Calculated properties

Q: What does r2SCAN meta-GGA give for alpha-Zr(SO₄)₂?
A: The wavenumber of the most intense Raman band is 994 1/cm, the % of total integrated Raman intensity in the dominant peak is 13, the Raman scattering efficiency S of the strongest mode is 110 ×10⁻⁹ per cm per sr, the total Raman efficiency S_tot is 830 ×10⁻⁹ per cm per sr and the average high-frequency dielectric constant ε∞ is 3.28.